Simulation summary

crystal & space group & case & experiment & functional & result \\
\hline
DyInPd$_2$ & Fm$\bar{3}$m & - & - & r2SCAN & Dy 5d contribution to N(E$_{F}$) in states per eV per Dy atom 0.61; Pd 4d contribution to N(E$_{F}$) in states per eV per Pd atom 0.23; In 5s contribution to N(E$_{F}$) in states per eV per In atom 0.046; In 5p contribution to N(E$_{F}$) in states per eV per In atom 0.61 \\
stannite Cu$_{2}$BeSnS$_{4}$ & - & N incorporated on the S sublattice, under the most favorable growth conditions for the defect & - & r2SCAN with HSE06 band edges & formation energy with the Fermi level at midgap 2.06 eV \\
ZrNbSn & I4/mmm, tetragonal & (001) surface, film thickness 15.4 Å & - & HSE06 & DOS near E$_{F}$ (about ±0.2 eV) 0.402 states/eV per atom \\
ML InSe/TiS$_{2}$ & - & - & - & r2SCAN+rVV10 & rigid work of separation 0.235 J/m2; interlayer distance 3.35 Å; contact work function 5.99 eV; vacuum level shift on adding the 2D layer -0.208 eV \\
KIF6 & R-3 & - & - & r2SCAN shifted to the HSE06 gap + SOC & refractive index perpendicular to the c axis at 589 nm 1.72; n (E ∥ c, λ = 589 nm) 1.74 \\
Ba$_{2}$GaHP$_{4}$O$_{14}$ & P$\bar{1}$, triclinic & hole transport & - & r2SCAN + SOC & thermopower S with 1e+18 carriers/cm³ at 900 K 808 μV K⁻¹; thermopower S with 1e+19 carriers/cm³ at 900 K 610 μV K⁻¹; thermopower S with 1e+20 carriers/cm³ at 900 K 412 μV K⁻¹; thermopower S with 1e+21 carriers/cm³ at 900 K 213 μV K⁻¹ \\
Eu2SiO4 & Pnma & - & saturation moment per atom 1.86 μB (orthorhombic, single crystal, 0 K) & r2SCAN & net magnetization 1.70 T; energy advantage of parallel spin alignment over the best alternative arrangement 6 meV per magnetic atom \\
Bi$_{7}$Nb$_{3}$O$_{18}$ & P1, triclinic & Sn incorporated on the Bi sublattice, Wyckoff position 1a (0.91, 0.71, 0.41) & - & r2SCAN with HSE06 band edges & (1+/1-) thermodynamic transition level above the valence band edge 1.72 eV; (1+/1-) thermodynamic transition level below the conduction band edge 1.53 eV \\